First-principles data

| crystal | symmetry | theory | permittivity at 633 nm (ε1) | permittivity at 633 nm (ε2) |
|---|---|---|---|---|
| Y2IrPd3Ga4 | P-4m2 | DFT-r2SCAN | -7.1 | 14 |
| Ru2FeSi | Fm-3m | DFT-r2SCAN | 15 | 27 |
| monoclinic Zr<sub>3</sub>Pd<sub>2</sub>Pt | No. 11 | DFT-r2SCAN | -2.3 | 20 |
| hexagonal ThPdAl | No. 189 | DFT-r2SCAN | -2.0 | 25 |
| hexagonal Ba<sub>3</sub>In | No. 194 | DFT-r2SCAN | -1.8 | 11 |
| orthorhombic YRhPt<sub>4</sub> | No. 65 | DFT-r2SCAN | -11 | 21 |
| cubic ScNi<sub>4</sub>Cd | No. 216 | DFT-r2SCAN | -11 | 16 |
| orthorhombic WMnCo | No. 74 | DFT-r2SCAN | 2.3 | 30 |
| hexagonal MgZrZn<sub>4</sub> | No. 191 | DFT-r2SCAN | 8.0 | 19 |
| orthorhombic AgZn<sub>2</sub>Al<sub>3</sub> | No. 36 | DFT-r2SCAN | -14 | 44 |
| cubic ScTiRu<sub>2</sub> | No. 225 | DFT-r2SCAN | 8.9 | 27 |
| Cr3Si-type Zr<sub>3</sub>Hg | - | DFT-r2SCAN | -14 | 22 |